Simulation summary

- cubic AgCuSb (F4̄3m): r²SCAN EPC constant λ 0.351, conduction-electron mean free path at 300 K 12.31 nm
- orthorhombic TaZrSi (Fmmm): r²SCAN EPC constant λ 0.364, conduction-electron mean free path at 300 K 5.837 nm
- orthorhombic Hf₂Ti₂CN₃ (Pmmm): r²SCAN EPC constant λ 0.521, conduction-electron mean free path at 300 K 5.977 nm
- orthorhombic BaCu₂Si (Pmmn): r²SCAN EPC constant λ 0.265, conduction-electron mean free path at 300 K 10.95 nm
- trigonal Zr₃WIn₂C₂ (P3m1): GGA-PBEsol (remark: doubtful) EPC constant λ 0.168
- orthorhombic MoAlB₄ (Immm): r²SCAN EPC constant λ 0.658, conduction-electron mean free path at 300 K 4.675 nm